DFT results

Ac3FeSb6 (space group C222, orthorhombic) / r2SCAN / net magnetic moment: 0.00 μB/formula unit